DFT (r2SCAN) run on tetragonal Ga16Co3Sc4 (P4/mmm) finished: formation energy = -0.47 eV per atom
DFT (r2SCAN) run on tetragonal SnZn2Sc3 (P4/mmm) finished: formation energy = -0.48 eV per atom